We ran r2SCAN+U+rVV10 on Cs2CoAuI6 in #69 and found that its energy above the convex hull is 74 meV per atom, its mass per unit volume is 5.44 g cm⁻³ and its formation energy per atom including spin-orbit coupling is -0.779 eV/atom.